First-principles data

DFT (r2SCAN) gives monoclinic PaNa$_3$F$_7$ [Cm, #8] a DOS effective mass m$_d$* of the conduction band of 35 m0, a N$_C$ (300 K) of 5.1e+21 cm⁻³, an energy separation to the next conduction band of the same spin of 0.00 eV, an energy offset to the CBM of the other spin channel of 0.13 eV, a m$_{dh}$* of 24 m0 and a hole effective density of states (Nv) at 300 K of 3e+21 cm⁻³.

DFT (r2SCAN) gives Ag3RuO4 [P4122] a DOS effective mass m$_d$* of the conduction band of 1.5 m0, a N$_C$ (300 K) of 4.7e+19 cm⁻³, an energy separation to the next conduction band of the same spin of 0.04 eV, a valence-band hole effective mass of 7.3 m0, a m$_{dh}$* of 11 m0 and a hole effective density of states (Nv) at 300 K of 8.7e+20 cm⁻³.

r2SCAN+rVV10 gives monoclinic CeNa$_2$Cs$_2$S$_4$ [C2/m, #12] a DOS effective mass m$_d$* of the conduction band of 31 m0, a N$_C$ (300 K) of 4.3e+21 cm⁻³, an energy difference between the first and second conduction bands of 0.01 eV, a valence-band hole effective mass of 2.4 m0, a m$_{dh}$* of 2.3 m0 and a hole effective density of states (Nv) at 300 K of 8.8e+19 cm⁻³.

DFT (r2SCAN) gives tetragonal PuMgTlO$_6$ [P4$_2$nm, #102] a DOS effective mass m$_d$* of the conduction band of 1.8 m0, a N$_C$ (300 K) of 5.8e+19 cm⁻³, an energy separation to the next conduction band of the same spin of 0.09 eV, a valence-band hole effective mass of 3.7 m0, a m$_{dh}$* of 4.1 m0 and a hole effective density of states (Nv) at 300 K of 2.1e+20 cm⁻³.

DFT (r2SCAN) predicts that cubic Zn$_3$Sb$_4$O$_6$F$_6$ [I$\bar{4}$3m, #217] has a DOS effective mass m$_d$* of the conduction band of 0.91 m0, a N$_C$ (300 K) of 2.2e+19 cm⁻³, an energy difference between the first and second conduction bands of 0.00 eV, a valence-band hole effective mass of 1.8 m0, a m$_{dh}$* of 6.2 m0 and a hole effective density of states (Nv) at 300 K of 3.9e+20 cm⁻³.

DFT (r2SCAN) predicts that rhombohedral GaIn$_3$O$_6$ [R$\bar{3}$, #148] has a DOS effective mass m$_d$* of the conduction band of 0.21 m0, a N$_C$ (300 K) of 2.5e+18 cm⁻³, an energy difference between the first and second conduction bands of 3.94 eV, a valence-band hole effective mass of 3.2 m0, a m$_{dh}$* of 12 m0 and a hole effective density of states (Nv) at 300 K of 1.1e+21 cm⁻³.

DFT (r2SCAN) predicts that orthorhombic LuCsF$_4$ [Cmcm, #63] has a DOS effective mass m$_d$* of the conduction band of 0.54 m0, a N$_C$ (300 K) of 1e+19 cm⁻³, an energy difference between the first and second conduction bands of 1.49 eV, a valence-band hole effective mass of 40 m0, a m$_{dh}$* of 27 m0 and a hole effective density of states (Nv) at 300 K of 3.5e+21 cm⁻³.

DFT (r2SCAN) gives monoclinic Mo$_2$Cu$_3$O$_{10}$ [P2$_1$/c, #14] a DOS effective mass m$_d$* of the conduction band of 1.9 m0, a N$_C$ (300 K) of 6.5e+19 cm⁻³, an energy separation to the next conduction band of the same spin of 0.00 eV, an energy offset to the CBM of the other spin channel of 0.15 eV, a valence-band hole effective mass of 3.0 m0 and a m$_{dh}$* of 2.0 m0.

DFT (r2SCAN) gives trigonal Al$_2$Y$_6$SiS$_{14}$ [P3, #143] a DOS effective mass m$_d$* of the conduction band of 2.9 m0, a N$_C$ (300 K) of 1.2e+20 cm⁻³, an energy difference between the first and second conduction bands of 0.12 eV, a valence-band hole effective mass of 2.6 m0, a m$_{dh}$* of 4.1 m0 and a hole effective density of states (Nv) at 300 K of 2.1e+20 cm⁻³.

DFT (r2SCAN) gives rhombohedral Cd$_2$TmSbO$_6$ [R3, #146] a DOS effective mass m$_d$* of the conduction band of 0.29 m0, a N$_C$ (300 K) of 3.9e+18 cm⁻³, an energy difference between the first and second conduction bands of 3.07 eV, a valence-band hole effective mass of 3.4 m0, a m$_{dh}$* of 5.3 m0 and a hole effective density of states (Nv) at 300 K of 3.1e+20 cm⁻³.

DFT (r2SCAN) gives ZnMnGa4S8 [C2] a DOS effective mass m$_d$* of the conduction band of 0.35 m0, a N$_C$ (300 K) of 5.2e+18 cm⁻³, an energy separation to the next conduction band of the same spin of 0.34 eV, a valence-band hole effective mass of 4.2 m0, a m$_{dh}$* of 4.2 m0 and a hole effective density of states (Nv) at 300 K of 2.1e+20 cm⁻³.

r2SCAN+rVV10 predicts that FrAgCl₂ [No. 63] has a DOS effective mass m$_d$* of the conduction band of 0.34 m0, a N$_C$ (300 K) of 5.1e+18 cm⁻³, an energy difference between the first and second conduction bands of 1.19 eV, a valence-band hole effective mass of 1.5 m0, a m$_{dh}$* of 5.8 m0 and a hole effective density of states (Nv) at 300 K of 3.5e+20 cm⁻³.

DFT (r2SCAN) gives monoclinic Ti$_3$ScBi$_3$O$_{12}$ [Pc, #7] a DOS effective mass m$_d$* of the conduction band of 2.9 m0, a N$_C$ (300 K) of 1.2e+20 cm⁻³, an energy difference between the first and second conduction bands of 0.11 eV, a valence-band hole effective mass of 6.1 m0, a m$_{dh}$* of 7.1 m0 and a hole effective density of states (Nv) at 300 K of 4.8e+20 cm⁻³.

DFT (r2SCAN) gives trigonal Zn$_3$CdO$_4$ [P3m1, #156] a DOS effective mass m$_d$* of the conduction band of 0.15 m0, a N$_C$ (300 K) of 1.5e+18 cm⁻³, an energy difference between the first and second conduction bands of 2.36 eV, a valence-band hole effective mass of 2.5 m0, a m$_{dh}$* of 4.2 m0 and a hole effective density of states (Nv) at 300 K of 2.1e+20 cm⁻³.

r2SCAN+rVV10 predicts that monoclinic Tl$_3$BS$_4$ [C2, #5] has a DOS effective mass m$_d$* of the conduction band of 1.1 m0, a N$_C$ (300 K) of 3.1e+19 cm⁻³, an energy difference between the first and second conduction bands of 0.57 eV, a valence-band hole effective mass of 1.2 m0, a m$_{dh}$* of 3.1 m0 and a hole effective density of states (Nv) at 300 K of 1.4e+20 cm⁻³.

DFT (r2SCAN) predicts that trigonal RhBiTeO$_6$ [P$\bar{3}$1c, #163] has a DOS effective mass m$_d$* of the conduction band of 1.9 m0, a N$_C$ (300 K) of 6.6e+19 cm⁻³, an energy difference between the first and second conduction bands of 0.69 eV, a valence-band hole effective mass of 2.0 m0, a m$_{dh}$* of 3.3 m0 and a hole effective density of states (Nv) at 300 K of 1.5e+20 cm⁻³.